DFT results

Formula, Symmetry, System, Functional, Remark, Result, expt.
Ba2N2OZr, No. 129, -, B3LYP, -, net moment 0.0 μB per atom, -
CuNa2Sb2, No. 12, -, r²SCAN+rVV10, -, interband ε2 (3 eV) 12; interband ε2 (5 eV) 7.8, -
GaGeRh, No. 46, -, r2SCAN, -, elastic constant (C11) 250 GPa; elastic constant (C12) 101 GPa; elastic constant (C13) 92.3 GPa; elastic constant (C22) 207 GPa; elastic constant (C23) 127 GPa; elastic constant (C33) 216 GPa, -
B20 iron germanide, -, -, r2SCAN, -, mean phonon frequency (Fe) 191 cm-1; mean phonon frequency (Ge) 169 cm-1, -
Ce2O2S, No. 164, -, PBEsol, doubtful: the smearing may have much effect on the result, net moment 0.4 μB per atom, -
GdOCl, P4/nmm, -, sX-LDA, -, largest spin moment on one atom 6.870 μB, -
MgSiO3 post-perovskite, Cmcm, +2% uniaxial strain along [010], SCAN+rVV10, -, computed smallest direct gap 5.841 eV, "unstrained MgSiO3 (enstatite, Pbca): band gap 8.8 eV (300 K, normal-incidence specular reflectance)"
amorphous Si0.6Ca0.4O0.78N0.54, -, -, r²SCAN+rVV10, a learned potential made the glass, density 2.892 g/cm³; Young's modulus 110.315 GPa; mean coordination of the cations 4.837; mean bond length 2.062 Å; formation energy -2.368 eV/atom, -
orthorhombic Cs2P3(111) on orthorhombic YF3(010), -, -, r²SCAN+rVV10, -, work of separation 0.259 J/m²; shortest distance across 3.00 Å; interface dipole -0.637 eV, -
anti-CdCl2-type cesium oxide, No. 166, -, diffusion Monte Carlo on cohesion (with LDA's fixed nodes), -, cohesive energy by diffusion Monte Carlo 2.52 eV per atom, cohesive energy 173 kcal/mol
Ca8Co7La8Nb8NiO48, No. 1, -, r²SCAN+U, -, computed band gap 3.0 eV, -
Ba10O11Ru, No. 71, -, r2SCAN, -, shear modulus 37 GPa; Young's modulus 97 GPa, -
orthorhombic NiGe, Pnma, -, r2SCAN, -, bulk modulus 149 GPa, -
F18P2SrXe3, No. 12, -, r²SCAN+rVV10, -, density 3.92 g/cm³, -
amorphous Ge31Sb16Se53 (at.%), -, -, r²SCAN+rVV10, a learned potential made the glass, mean Born charge (Ge) 2.24 e; mean Born charge (Sb) 2.50 e; mean Born charge (Se) -2.05 e, -
C32H16O6, No. 14, -, PET-OMAD-S+D3(BJ) (machine-learned potential), without LO-TO splitting, top optical phonon 3122 cm⁻¹, -